GeVO4 (space group I41md) by r2SCAN+rVV10 -> net magnetic moment 0.00 μB/formula unit
LuScC (space group R3, rhombohedral) by r2SCAN -> magnetic moment per formula unit 0.00 μB
CuNiMn2S4 (space group I-42m) by r2SCAN -> magnetic moment per formula unit 7.00 μB
Cu2GeSb2S6 (space group C2, monoclinic) by optB86b-vdW -> net magnetic moment 0.00 μB/formula unit
RbPaO3 (space group R-3) by r2SCAN -> total spin moment 0.00 μB/formula unit
Ba3NiTe4 (space group Cmcm, orthorhombic) by r2SCAN (remark: the magnetic order is undecided) -> total spin moment per formula unit 0.30 μB
Mn4Co4CN (space group P4/mmm) by LDA (remark: another spin order may be lower) -> total magnetic moment per formula unit 5.92 μB
Mn2Fe4CoNi5 (space group Pmm2, orthorhombic) by HSE06 (remark: another spin order may be lower) -> magnetic moment per formula unit 24.14 μB
NaBC (space group P63/mmc, hexagonal) by r2SCAN -> total magnetic moment 0.00 μB per formula unit
NdS2 (space group P21/c, monoclinic) by PBEsol (remark: other calculations of this phase find no net moment) -> magnetic moment 3.01 μB per formula unit
K2NiF4-type Rb2ZnF4 by r2SCAN -> magnetic moment 0.00 μB per formula unit
Cr2SbTe (space group P-6m2) by HSE06 (remark: another spin order may be lower) -> net moment 6.97 μB per formula unit